Formula & Symmetry & System & Theory & Result \\
\hline
CdLiRbTe$_{2}$ & No. 119 & - & PET-MAD-S 1.6+D3(BJ) (machine-learned potential) & lowest zone-center optical phonon frequency (negative if imaginary) 53.30 cm^-1 \\
AlGaCu$_{2}$SeS$_{3}$ & No. 1 & - & PET-OMAD-S+D3(BJ) (machine-learned potential) & lowest zone-center optical phonon frequency (negative if imaginary) 62.48 cm^-1 \\
CaFe2I6 & C2/m & on the lattice of PbFe2I6 & r²SCAN+rVV10 & lowest zone-center optical phonon frequency (negative if imaginary) 37.64 cm^-1 \\
Y$_{2}$O & No. 186 & - & r²SCAN & lowest zone-center optical phonon frequency (negative if imaginary) 31.96 cm^-1 \\
Bi$_{2}$AlIn & No. 160 & - & r²SCAN & lowest zone-center optical phonon frequency (negative if imaginary) 22.29 cm^-1 \\
MgSnN$_{2}$ (magnesium tin nitride) & No. 122 & - & PET-OMat-S (machine-learned potential) & lowest zone-center optical phonon frequency (negative if imaginary) 161.5 cm^-1 \\
AlPd$_{2}$LaMg & No. 119 & - & GGA-PBEsol & lowest zone-center optical phonon frequency (negative if imaginary) 84.24 cm^-1 \\
SrZn5 & P6/mmm & - & DFT-LDA & lowest zone-center optical phonon frequency (negative if imaginary) 101.8 cm^-1 \\
Cd7Se6Te & R3m & - & r²SCAN & lowest zone-center optical phonon frequency (negative if imaginary) 17.82 cm^-1 \\
CdI2-type palladium ditelluride & - & -2.25% uniaxial strain along [0001] & HSE & lowest zone-center optical phonon frequency (negative if imaginary) 54.93 cm^-1 \\
IrLa$_{2}$Ba & No. 160 & - & r²SCAN & lowest zone-center optical phonon frequency (negative if imaginary) 24.25 cm^-1 \\
Na2LiRhH6 & P-3m1 & -1.6% biaxial strain in the (0001) plane & HSE & lowest zone-center optical phonon frequency (negative if imaginary) 137.4 cm^-1 \\
ScSeF & No. 12 & on the lattice of InSeF & r²SCAN+D3(BJ) & lowest zone-center optical phonon frequency (negative if imaginary) 76.17 cm^-1 \\
Sc3MoSn2N2 & P3m1 & - & MACE-MPA-0 (machine-learned potential) & lowest zone-center optical phonon frequency (negative if imaginary) 57.53 cm^-1 \\
Cd$_{4}$STe$_{3}$ & No. 156 & - & PET-OMat-S (machine-learned potential) & lowest zone-center optical phonon frequency (negative if imaginary) 24.39 cm^-1 \\
ScO$_{2}$ (scandium dioxide) & No. 12 & - & BLYP & lowest zone-center optical phonon frequency (negative if imaginary) 184.8 cm^-1 \\
B$_{2}$NP & No. 26 & - & r²SCAN & lowest zone-center optical phonon frequency (negative if imaginary) 260.8 cm^-1; average κ$_{L}$ at 300 K 116.6 W/mK; average lattice thermal conductivity of the isotopically pure crystal at 300 K 125.9 W/mK \\
CaAg & Cmcm & - & r²SCAN & lowest zone-center optical phonon frequency (negative if imaginary) 77.20 cm^-1 \\
Li$_{2}$Ca$_{2}$SeTeF$_{2}$ & No. 99 & - & HISS & lowest zone-center optical phonon frequency (negative if imaginary) 78.57 cm^-1 \\
PbLu$_{2}$F$_{2}$ & No. 166 & - & r²SCAN+D3(BJ) & lowest zone-center optical phonon frequency (negative if imaginary) 29.61 cm^-1 \\
CaYCuAg & F-43m & - & MACE-MPA-0 (machine-learned potential) & lowest zone-center optical phonon frequency (negative if imaginary) 66.41 cm^-1 \\
GeCu$_{2}$O$_{4}$ & No. 70 & - & HSE & lowest zone-center optical phonon frequency (negative if imaginary) 117.0 cm^-1 \\
LaRh2Pd4 & I4/mmm & - & GGA-PBEsol & lowest zone-center optical phonon frequency (negative if imaginary) 90.55 cm^-1; phonon-induced electrical resistivity parallel to the basal plane at 300 K 19.46 μΩ cm; phonon-limited resistivity along the c axis at 300 K 14.20 μΩ cm; total EPC strength λ 0.380; conduction-electron mean free path at 300 K 5.642 nm \\
SrLa2Se2F4 & I4/mmm & - & SevenNet-0+D3(BJ) (machine-learned potential) & lowest zone-center optical phonon frequency (negative if imaginary) 48.77 cm^-1 \\
InBSb$_{2}$ & No. 21 & - & GGA-PBEsol & lowest zone-center optical phonon frequency (negative if imaginary) 22.88 cm^-1 \\
ZnPt$_{3}$V$_{2}$ & No. 123 & - & PET-OMAD-S (machine-learned potential) & lowest zone-center optical phonon frequency (negative if imaginary) 68.17 cm^-1 \\
Na2AuCl & Fm-3m & - & PET-OMat-S (machine-learned potential) & lowest zone-center optical phonon frequency (negative if imaginary) 68.68 cm^-1 \\
Zn$_{3}$Pt$_{2}$Sr & No. 191 & - & PET-OMat-S (machine-learned potential) & lowest zone-center optical phonon frequency (negative if imaginary) 75.62 cm^-1 \\
BaWAs3 & C2/m & at 1.5 GPa & r²SCAN & lowest zone-center optical phonon frequency (negative if imaginary) 51.92 cm^-1 \\
PbCdSr$_{2}$S$_{4}$ & No. 10 & - & r²SCAN & lowest zone-center optical phonon frequency (negative if imaginary) 45.57 cm^-1; relative permittivity ε$_{r}$ (electronic contribution, averaged over directions) 6.080; n$_{avg}$ (long-wavelength limit, mean over directions) 2.466 \\
Al$_{3}$Rh & No. 63 & - & PET-OMat-S (machine-learned potential) & lowest zone-center optical phonon frequency (negative if imaginary) 116.5 cm^-1 \\
GaPd$_{7}$ & No. 225 & on the lattice of Pd7Sn & MACE-MPA-0 (machine-learned potential) & lowest zone-center optical phonon frequency (negative if imaginary) 17.85 cm^-1 \\